Within r2SCAN, ZrTiO4 in Pc is found to have a unit cell volume (12 atoms) of 131.8 Å³.

Within r2SCAN, Na3Gd(BO3)2 in P21/c is found to have a unit cell volume of 568.3 Å³ and a number of atoms in the cell of 48.

Within MACE-MPA-0 (machine-learned potential), hexagonal MgCo6Si6 in P6/mmm, hexagonal is found to have a cell volume V of 155.3 Å³ and a number of formula units Z of 1.

monoclinic Sr3Ga2P4 in C2/c, monoclinic was studied in PBEsol, where its cell volume equals 874.2 Å³ and its number of atoms in the cell equals 36.